| compound | symmetry | case | method | remark | result |
|---|---|---|---|---|---|
| orthorhombic BaSr2O3 | Immm | O_i | r2SCAN with HSE06 band edges | further charges may be stable | zero-phonon energy for hole capture at a centre of charge -2 2.26 eV; lattice reorganization energy λ (h⁺ capture, initial q = -2) 1.22 eV; average phonon energy for hole capture in charge state -2 30 meV; lower limit of the Huang-Rhys parameter for hole capture at q = -2 40.0; classical barrier ΔE_b for non-radiative hole capture in the -2 charge state 0.22 eV; photoluminescence peak energy for radiative recombination of a valence-band hole with the defect in charge state -2 1.04 eV |
| monoclinic Cd2Sn3O8 | C2/m | - | r²SCAN | - | softest optical mode frequency at q = 0 (negative if unstable) 95.11 cm-1; average electronic part of the relative permittivity 3.967; n_avg (long-wavelength limit, mean over directions) 1.992 |
| Al2S3 | R32 | - | vdW-DF3-opt2 | - | volume per atom 20.3 Å3/atom |
| tetragonal Ta2MoGa2 | P4/mbm | - | GGA-PBEsol | - | density of electronic states g(E) within roughly 0.2 eV on either side of the Fermi level 0.291 states/eV per atom |
| triclinic Li2BaIrCl8 | P-1 | - | r2SCAN+rVV10 | - | effective mass of holes in a direction inclined at 14° to [01−1] 5.0 m0; hole effective mass m_h* at 14° from the (100) normal 6.2 m0; effective mass of holes in a direction inclined at 12° to [011] 20 m0 |
| Mg3FeO4 | Pm-3m | - | GGA-PBEsol | not the ground state | largest single-site spin moment (m_max) 3.329 μB |
| rhombohedral Cs3PdS2 | R-3c | - | r2SCAN+rVV10 | - | μ_Pd 0.45 μB; μ_S 0.14 μB |
| Pm-3m BaSnO3(100) with a P4_2/nmc HfO2(001) overlayer | - | - | r2SCAN+rVV10 | - | work of separation (WoS) 1.69 J/m²; smallest cross-interface atomic separation 1.99 Å; interfacial dipole 0.88 eV |
| tetragonal Cs3CdH5 | I4/mcm | v_Cd^{0}, 36-atom supercell | HSE | - | average outward movement of the atoms coordinating the defect site -0.396 Å; maximum host-atom displacement 2.217 Å |
| tetragonal Ag2BeSiTe4 | I-4 | - | r²SCAN | - | calculated energy gap 1.27 eV |
| tetragonal FrGdSe4 | P4/nbm | - | r2SCAN+rVV10 shifted to the HSE06 gap | - | n_o(589 nm) 3.11; index of refraction along c at a wavelength of 589 nm 2.43 |
| Pnma TiSi(210) with a P-3m1 PtTe2(0001) overlayer | - | - | r2SCAN+rVV10 | - | work of separation (WoS) 0.99 J/m²; smallest cross-interface atomic separation 2.68 Å; work function of PtTe2 minus that of TiSi 0.03 eV |
| half-Heusler TiPdSn | - | - | RPA@r2SCAN | - | formation energy from the elements -0.66 eV per atom |
| C6H20CuMnO16 | P-1 | - | r2SCAN+U+rVV10 | - | H–O nearest-neighbor distance 0.98 Å; H–C nearest-neighbor distance 1.09 Å; C–O nearest-neighbor distance 1.25 Å; Cu–O nearest-neighbor distance 1.94 Å; Mn–O nearest-neighbor distance 2.15 Å |
| orthorhombic CuAuIn2S4 | Fmm2 | Mg_Cu, at the allowed chemical potentials that minimize its formation energy | r2SCAN with HSE06 band edges | - | formation energy with the Fermi level at midgap 0.41 eV |
| luzonite Ga3AlAs4 | P-43m | at 600 K | r²SCAN | - | phononic part of the thermal conductivity 16 W/mK; lattice thermal conductivity κ_pure of isotopically pure material 16 W/mK; lattice thermal conductivity at a grain size of 100 nm 7.7 W/mK; phonon thermal diffusivity D_ph 8.8 mm²/s; constant-volume heat capacity 1.78 MJ/(m³ K); anharmonic phonon line width in % of frequency (heat-capacity-weighted average) 0.93 |